orthorhombic LaIrSn2 [Cmcm, No. 63]
functional: r2SCAN meta-GGA
color coordinate L*: 73
CIELAB a* (+ red, − green): 1
CIELAB yellow-blue coordinate b*: 6
C* (CIELAB color): 6

tetragonal Sr5Au4Sn [P4/mmm, No. 123]
functional: r2SCAN meta-GGA
color coordinate L*: 75
CIELAB a* (+ red, − green): 3
CIELAB yellow-blue coordinate b*: 25
C* (CIELAB color): 25

tetragonal Sr2CuRuO6 [I4/m, No. 87]
functional: r²SCAN+U
color coordinate L*: 61
CIELAB a* (+ red, − green): -2
CIELAB yellow-blue coordinate b*: 0.00
C* (CIELAB color): 3

orthorhombic CaYbAgSi3 [Fmmm, No. 69]
functional: r2SCAN meta-GGA
color coordinate L*: 71
CIELAB a* (+ red, − green): 0.00
CIELAB yellow-blue coordinate b*: -4
C* (CIELAB color): 4

tetragonal Nb2AuIn [I4/mmm, No. 139]
functional: r2SCAN meta-GGA
color coordinate L*: 78
CIELAB a* (+ red, − green): -2
CIELAB yellow-blue coordinate b*: -3
C* (CIELAB color): 4

ScMg2 [P6/mmm]
functional: r2SCAN meta-GGA
color coordinate L*: 84
CIELAB a* (+ red, − green): -6
CIELAB yellow-blue coordinate b*: 16
C* (CIELAB color): 17

Zr4CBi2N [P-3m1]
functional: r2SCAN meta-GGA
color coordinate L*: 76
CIELAB a* (+ red, − green): 2
CIELAB yellow-blue coordinate b*: 4
C* (CIELAB color): 5

Cs3Tl2I2Br5 [I4/mmm]
functional: r²SCAN+rVV10
color coordinate L*: 43
CIELAB a* (+ red, − green): 0.00
CIELAB yellow-blue coordinate b*: 10
C* (CIELAB color): 10

rhombohedral La4InGa3 [R-3m, No. 166]
functional: r2SCAN meta-GGA
color coordinate L*: 84
CIELAB a* (+ red, − green): -5
CIELAB yellow-blue coordinate b*: 2
C* (CIELAB color): 5

orthorhombic HfTiSi2 [Pmn2_1, No. 31]
functional: r2SCAN meta-GGA
color coordinate L*: 75
CIELAB a* (+ red, − green): 0.00
CIELAB yellow-blue coordinate b*: 4
C* (CIELAB color): 4

hexagonal Ti4C3P [P6_3/mmc, No. 194]
functional: r2SCAN meta-GGA
color coordinate L*: 74
CIELAB a* (+ red, − green): 0.00
CIELAB yellow-blue coordinate b*: -1
C* (CIELAB color): 1

monoclinic La2Ir2Cu [C2/c, No. 15]
functional: r2SCAN meta-GGA
color coordinate L*: 77
CIELAB a* (+ red, − green): 0.00
CIELAB yellow-blue coordinate b*: 1
C* (CIELAB color): 1

hexagonal Lu8Te [P-62m, No. 189]
functional: r2SCAN meta-GGA
color coordinate L*: 77
CIELAB a* (+ red, − green): 1
CIELAB yellow-blue coordinate b*: -1
C* (CIELAB color): 1

tetragonal LaRuSb2 [P4/nmm, No. 129]
functional: r²SCAN+rVV10
color coordinate L*: 74
CIELAB a* (+ red, − green): 2
CIELAB yellow-blue coordinate b*: 3
C* (CIELAB color): 3

monoclinic Ca2RuGe2 [C2/m, No. 12]
functional: r2SCAN meta-GGA
color coordinate L*: 71
CIELAB a* (+ red, − green): 2
CIELAB yellow-blue coordinate b*: -2
C* (CIELAB color): 3

tetragonal MgAuZn [I4mm, No. 107]
functional: r2SCAN meta-GGA
color coordinate L*: 83
CIELAB a* (+ red, − green): 0.00
CIELAB yellow-blue coordinate b*: -2
C* (CIELAB color): 2

monoclinic Sc2Pd2Zn3 [C2/m, No. 12]
functional: r2SCAN meta-GGA
color coordinate L*: 79
CIELAB a* (+ red, − green): 0.00
CIELAB yellow-blue coordinate b*: 9
C* (CIELAB color): 9

orthorhombic SrRuIn4 [Pmma, No. 51]
functional: r2SCAN meta-GGA
color coordinate L*: 80
CIELAB a* (+ red, − green): -1
CIELAB yellow-blue coordinate b*: 4
C* (CIELAB color): 4

hexagonal Ba3Sr2Al5Sn [P-6m2, No. 187]
functional: r2SCAN meta-GGA
color coordinate L*: 77
CIELAB a* (+ red, − green): 2
CIELAB yellow-blue coordinate b*: 6
C* (CIELAB color): 6

trigonal La2Pd4AlSn [P-3m1, No. 164]
functional: r2SCAN meta-GGA
color coordinate L*: 67
CIELAB a* (+ red, − green): 9
CIELAB yellow-blue coordinate b*: 0.00
C* (CIELAB color): 9

Mg3Au12In [P4/mmm]
functional: r2SCAN meta-GGA
color coordinate L*: 84
CIELAB a* (+ red, − green): 7
CIELAB yellow-blue coordinate b*: 6
C* (CIELAB color): 9

rhombohedral Ca2Ag2Au15 [R-3m, No. 166]
functional: r2SCAN meta-GGA
color coordinate L*: 83
CIELAB a* (+ red, − green): 8
CIELAB yellow-blue coordinate b*: 17
C* (CIELAB color): 18

tetragonal tantalum disilicide [I4/mmm, No. 139]
functional: r2SCAN meta-GGA
color coordinate L*: 74
CIELAB a* (+ red, − green): 1
CIELAB yellow-blue coordinate b*: 3
C* (CIELAB color): 3

orthorhombic BaCaCuSb2 [Cmc2_1, No. 36]
functional: r²SCAN+rVV10
color coordinate L*: 62
CIELAB a* (+ red, − green): 1
CIELAB yellow-blue coordinate b*: -3
C* (CIELAB color): 3

hexagonal Li4MgGa [P6/mmm, No. 191]
functional: r2SCAN meta-GGA
color coordinate L*: 84
CIELAB a* (+ red, − green): 0.00
CIELAB yellow-blue coordinate b*: 11
C* (CIELAB color): 11

monoclinic LaIrAl11 [C2/m, No. 12]
functional: r2SCAN meta-GGA
color coordinate L*: 88
CIELAB a* (+ red, − green): 0.00
CIELAB yellow-blue coordinate b*: 3
C* (CIELAB color): 3

orthorhombic Cr2MnCo [Pmmm, No. 47]
functional: r2SCAN meta-GGA
color coordinate L*: 78
CIELAB a* (+ red, − green): 0.00
CIELAB yellow-blue coordinate b*: -3
C* (CIELAB color): 3

tetragonal Ca2Ni3CuGe4 [P-4m2, No. 115]
functional: r2SCAN meta-GGA
color coordinate L*: 79
CIELAB a* (+ red, − green): 2
CIELAB yellow-blue coordinate b*: 15
C* (CIELAB color): 15

monoclinic Ba4Pt2Au5 [P2/m, No. 10]
functional: r2SCAN meta-GGA
color coordinate L*: 69
CIELAB a* (+ red, − green): 2
CIELAB yellow-blue coordinate b*: 3
C* (CIELAB color): 3

TaCoSi [Pnma]
functional: r2SCAN meta-GGA
color coordinate L*: 77
CIELAB a* (+ red, − green): 0.00
CIELAB yellow-blue coordinate b*: 2
C* (CIELAB color): 2

tetragonal LaPtP [I4_1md, No. 109]
functional: r2SCAN meta-GGA
color coordinate L*: 69
CIELAB a* (+ red, − green): -2
CIELAB yellow-blue coordinate b*: 0.00
C* (CIELAB color): 2

monoclinic Sc3AuGe3 [C2/m, No. 12]
functional: r2SCAN meta-GGA
color coordinate L*: 75
CIELAB a* (+ red, − green): 0.00
CIELAB yellow-blue coordinate b*: 1
C* (CIELAB color): 1